Computed values

PET-OMat, harmonic (on a structure that the potential relaxed and DFT didn't) run on Co4F13K3 (No. 139) finished: upper-to-lower edge frequency ratio of the lowest phonon band gap (machine-learning potential, 1 if no gap) = 1.31, zero-point vibrational energy (ZPVE) from a machine-learning interatomic potential = 41.9 meV per atom, S_vib (298 K, MLIP) = 562 J/(mol K), harmonic heat capacity at 298 K by a learned potential = 444 J/(mol K)
a learned potential, harmonic, on a structure that the potential relaxed and DFT didn't run on hafnium monohydride (HfH) (No. 216), element: H finished: upper-to-lower edge frequency ratio of the lowest phonon band gap (machine-learning potential, 1 if no gap) = 7.61, zero-point vibrational energy (ZPVE) from a machine-learning interatomic potential = 122.5 meV per atom, S_vib (298 K, MLIP) = 45.8 J/(mol K), centroid of the H partial VDOS from a machine-learned force field (MLFF) = 1216 cm-1, 1D u_rms (H, 298 K, ML potential) = 0.134 Å
a learned potential, harmonic, on a structure that the potential relaxed and DFT didn't run on PPdSe4Tl (No. 136), element: Tl finished: upper-to-lower edge frequency ratio of the lowest phonon band gap (machine-learning potential, 1 if no gap) = 1.22, zero-point vibrational energy (ZPVE) from a machine-learning interatomic potential = 30.6 meV per atom, S_vib (298 K, MLIP) = 294.7 J/(mol K), centroid of the Tl partial VDOS from a machine-learned force field (MLFF) = 38 cm-1, 1D u_rms (Tl, 298 K, ML potential) = 0.249 Å
a learned potential, harmonic, on a structure that the potential relaxed and DFT didn't run on FMnO3P (No. 186) finished: upper-to-lower edge frequency ratio of the lowest phonon band gap (machine-learning potential, 1 if no gap) = 1.27, zero-point vibrational energy (ZPVE) from a machine-learning interatomic potential = 86.2 meV per atom, S_vib (298 K, MLIP) = 108.0 J/(mol K)
PET-MAD, harmonic (on a structure that the potential relaxed and DFT didn't) run on Cd4KP3 (No. 63) finished: upper-to-lower edge frequency ratio of the lowest phonon band gap (machine-learning potential, 1 if no gap) = 1.06, zero-point vibrational energy (ZPVE) from a machine-learning interatomic potential = 25.5 meV per atom, S_vib (298 K, MLIP) = 328.8 J/(mol K), harmonic heat capacity at 298 K by a learned potential = 190.4 J/(mol K)
PET-MAD, harmonic (on a structure that the potential relaxed and DFT didn't) run on LiTlCl2 (I4/mcm) finished: upper-to-lower edge frequency ratio of the lowest phonon band gap (machine-learning potential, 1 if no gap) = 1.41, zero-point vibrational energy (ZPVE) from a machine-learning interatomic potential = 26.8 meV per atom, S_vib (298 K, MLIP) = 170.8 J/(mol K), harmonic heat capacity at 298 K by a learned potential = 94.0 J/(mol K)
a learned potential, harmonic, on a structure that the potential relaxed and DFT didn't run on As2Rb2Zr (No. 72) finished: upper-to-lower edge frequency ratio of the lowest phonon band gap (machine-learning potential, 1 if no gap) = 1.27, zero-point vibrational energy (ZPVE) from a machine-learning interatomic potential = 21.3 meV per atom, S_vib (298 K, MLIP) = 227.5 J/(mol K)
a learned potential, harmonic, on a structure that the potential relaxed and DFT didn't run on Cs3Ga2InS6 (No. 15) finished: upper-to-lower edge frequency ratio of the lowest phonon band gap (machine-learning potential, 1 if no gap) = 1.07, zero-point vibrational energy (ZPVE) from a machine-learning interatomic potential = 31.2 meV per atom, S_vib (298 K, MLIP) = 472 J/(mol K)
a learned potential, harmonic, on a structure that the potential relaxed and DFT didn't run on K2CdSiS4 (I-42m) finished: upper-to-lower edge frequency ratio of the lowest phonon band gap (machine-learning potential, 1 if no gap) = 1.19, zero-point vibrational energy (ZPVE) from a machine-learning interatomic potential = 39.6 meV per atom, S_vib (298 K, MLIP) = 252.0 J/(mol K)
a learned potential, harmonic, on a structure that the potential relaxed and DFT didn't run on AsLiYb (No. 189) finished: upper-to-lower edge frequency ratio of the lowest phonon band gap (machine-learning potential, 1 if no gap) = 1.54, zero-point vibrational energy (ZPVE) from a machine-learning interatomic potential = 33.9 meV per atom, S_vib (298 K, MLIP) = 101.7 J/(mol K)
PET-OMat, harmonic (on a structure that the potential relaxed and DFT didn't) run on CaMgCo2H6 (Fm-3m), element: H finished: upper-to-lower edge frequency ratio of the lowest phonon band gap (machine-learning potential, 1 if no gap) = 1.77, zero-point vibrational energy (ZPVE) from a machine-learning interatomic potential = 119.8 meV per atom, S_vib (298 K, MLIP) = 132 J/(mol K), harmonic heat capacity at 298 K by a learned potential = 135 J/(mol K), centroid of the H partial VDOS from a machine-learned force field (MLFF) = 944 cm-1, 1D u_rms (H, 298 K, ML potential) = 0.155 Å
a learned potential, harmonic, on a structure that the potential relaxed and DFT didn't run on Ti2Ir2SnAs (P-4m2), element: Sn finished: upper-to-lower edge frequency ratio of the lowest phonon band gap (machine-learning potential, 1 if no gap) = 1, zero-point vibrational energy (ZPVE) from a machine-learning interatomic potential = 32.4 meV per atom, S_vib (298 K, MLIP) = 193.8 J/(mol K), centroid of the Sn partial VDOS from a machine-learned force field (MLFF) = 159 cm-1, 1D u_rms (Sn, 298 K, ML potential) = 0.070 Å